DFT results

monoclinic GaP$_{3}$O$_{9}$ (P2$_{1}$/c), absolute temperature 600 K by r²SCAN => isochoric heat capacity 2.39 MJ/(m³ K)
monoclinic K$_{2}$CN$_{2}$ (C2/m), absolute temperature 300 K by r²SCAN => isochoric heat capacity 1.77 MJ/(m³ K)
monoclinic ZnH$_{2}$Se$_{2}$O$_{8}$ (P2$_{1}$/c), absolute temperature 300 K by r²SCAN => isochoric heat capacity 2.22 MJ/(m³ K)
SrO3 (Aea2), at 300 K by r²SCAN => isochoric heat capacity 2.30 MJ/(m³ K)
monoclinic Ba$_{5}$P$_{8}$ (C2/m), absolute temperature 300 K by r²SCAN+rVV10 => isochoric heat capacity 1.29 MJ/(m³ K), cubic forces at classical thermal displacements percent of harmonic 20
Sc2(CN2)3 (R-3c), at 600 K by r²SCAN => isochoric heat capacity 2.50 MJ/(m³ K)
rhombohedral BaHf$_{4}$(PO$_{4}$)$_{6}$ (R$\bar{3}$), absolute temperature 300 K by r²SCAN => isochoric heat capacity 1.86 MJ/(m³ K)
KPuO2(CO3) (P63/mmc), at 300 K by r²SCAN => isochoric heat capacity 2.09 MJ/(m³ K)
tetragonal Li$_{2}$CN$_{2}$ (I4/mmm), absolute temperature 300 K by r²SCAN => isochoric heat capacity 2.30 MJ/(m³ K)